Calculated properties

BiScF6 (R-3) by DFT-r2SCAN => quadrupole coupling size (Sc) 1.52 MHz, highest NQR line (Sc) 0.326 MHz, field gradient Vzz (F) 6.85 ×10²¹ V/m², field gradient's asymmetry (F) 0.14